Computed values

GGA-PBEsol gives K3Ta2NbO9 in P-3m1 a cell volume of 190.0 Å³ and a number of formula units Z of 1. r2SCAN+rVV10 gives Ag1 Br5 Ge1 K2 in Cmc21, #36 a unit cell volume of 1078 Å³ and a number of formula units Z of 4.